Within DFT (LDA), AlBr$_2$I (space group P-1) (at 2 GPa) is found to have a lowest optical phonon frequency at Γ (imaginary shown as negative) of 52.83 cm⁻¹.
Within DFT-PBEsol, Rb$_2$SiP$_2$ (space group Ibam) is found to have a lowest optical phonon frequency at Γ (imaginary shown as negative) of 55.02 cm⁻¹, an average electronic part of the relative permittivity of 5.601 and a static refractive index n(0) averaged over directions of 2.367.